Calculated properties

Within r2SCAN, Sn2Pb2SeS3 (Cmmm, orthorhombic) is found to have a unit cell volume of 420.7 Å³ and a number of formula units Z of 2. MoWTaN3 (P3m1, trigonal) was studied in PBE, where its unit cell volume (6 atoms) equals 63.16 Å³ and its volume per atom equals 10.53 Å³.